Simulation summary

DFT-r2SCAN predicts that Rb2(O2)F2 (P21/c) has a field gradient Vzz (Rb) of 6.29 ×10²¹ V/m², a field gradient's asymmetry (Rb) of 0.09, a quadrupole coupling size (Rb) of 20.3 MHz, a highest NQR line (Rb) of 10.2 MHz, a field gradient Vzz (O) of 14.5 ×10²¹ V/m² and a field gradient's asymmetry (O) of 0.05.